Simulation summary

[DFT (r2SCAN)] ZnCdHgF6 (P-31c): field gradient Vzz (F) = -8.36 ×10²¹ V/m², field gradient's asymmetry (F) = 0.42
[DFT (r2SCAN)] AlPdLa2 (R3m): field gradient Vzz (Pd) = 9.84 ×10²¹ V/m², field gradient's asymmetry (Pd) = 0.00, quadrupole coupling size (Pd) = 157 MHz, highest NQR line (Pd) = 47.1 MHz, field gradient Vzz (Al) = 1.97 ×10²¹ V/m², field gradient's asymmetry (Al) = 0.00